Calculated properties

With r2SCAN+rVV10, we obtain for Ag₂ZnSnTe₄ in I-4, no. 82 a maximum phonon frequency of 190 1/cm, a highest longitudinal-optic mode frequency at the Brillouin zone centre of 190 1/cm, an average phonon frequency ⟨ω⟩ of 107 1/cm, a Debye temperature from the first moment of the phonon density of states of 206 K, a widest gap in the phonon density of states of 25 1/cm and a zero-point energy of 20.0 meV per atom.
With r2SCAN+rVV10, we obtain for Ba₃Al₂P₄ in Pnma, no. 62 a maximum phonon frequency of 439 1/cm, a highest longitudinal-optic mode frequency at the Brillouin zone centre of 439 1/cm, an average phonon frequency ⟨ω⟩ of 196 1/cm, a Debye temperature from the first moment of the phonon density of states of 375 K, a widest gap in the phonon density of states of 14 1/cm and a zero-point energy of 36.4 meV per atom.
Calculations on Cs₂LuF₅ in C2/m, no. 12 with r²SCAN yield a maximum phonon frequency of 514 1/cm, an average phonon frequency ⟨ω⟩ of 177 1/cm, a Debye temperature from the first moment of the phonon density of states of 339 K, a widest gap in the phonon density of states of 139 1/cm, a zero-point energy of 32.9 meV per atom and a constant-volume specific heat (Cv, 298 K) of 0.342 kJ/(kg K).
Calculations on NaLaSe₂ in R-3m, no. 166 with r2SCAN+rVV10 yield a maximum phonon frequency of 218 1/cm, a highest longitudinal-optic mode frequency at the Brillouin zone centre of 218 1/cm, an average phonon frequency ⟨ω⟩ of 123 1/cm, a Debye temperature from the first moment of the phonon density of states of 236 K, a widest gap in the phonon density of states of 0 1/cm and a zero-point energy of 22.9 meV per atom.
With r2SCAN+rVV10, we obtain for (C₆H₈N₄)I₂ in C2/m, no. 12 a maximum phonon frequency of 3356 1/cm, a highest longitudinal-optic mode frequency at the Brillouin zone centre of 3356 1/cm, an average phonon frequency ⟨ω⟩ of 1086 1/cm, a Debye temperature from the first moment of the phonon density of states of 2083 K, a widest gap in the phonon density of states of 1580 1/cm and a zero-point energy of 201.9 meV per atom.
Calculations on WSb₂O₆ in P2₁, no. 4 with r²SCAN yield a maximum phonon frequency of 982 1/cm, a highest longitudinal-optic mode frequency at the Brillouin zone centre of 982 1/cm, an average phonon frequency ⟨ω⟩ of 348 1/cm, a Debye temperature from the first moment of the phonon density of states of 667 K, a widest gap in the phonon density of states of 7 1/cm and a zero-point energy of 64.7 meV per atom.
Calculations on LaZrSbO₆ in P312, no. 149 with r²SCAN yield a maximum phonon frequency of 690 1/cm, a highest longitudinal-optic mode frequency at the Brillouin zone centre of 690 1/cm, an average phonon frequency ⟨ω⟩ of 347 1/cm, a Debye temperature from the first moment of the phonon density of states of 666 K, a widest gap in the phonon density of states of 48 1/cm and a zero-point energy of 64.6 meV per atom.
With r2SCAN+rVV10, we obtain for Tl₂Au₂P₂Se₆ in C2/m, no. 12 a maximum phonon frequency of 494 1/cm, an average phonon frequency ⟨ω⟩ of 148 1/cm, a Debye temperature from the first moment of the phonon density of states of 283 K, a widest gap in the phonon density of states of 120 1/cm, a zero-point energy of 27.5 meV per atom and a constant-volume specific heat (Cv, 298 K) of 0.208 kJ/(kg K).